First-principles data

crystal & symmetry & theory & result \\
\hline
SnCoTi$_{10}$Sb$_4$ & I422, tetragonal & r²SCAN & magnetic moment at the Co site 1.57 μB \\
La6Bi3SbSe2 & C2/m & r2SCAN+rVV10 & shortest La–Se distance 3.15 Å; shortest La–Sb distance 3.20 Å; shortest La–Bi distance 3.24 Å \\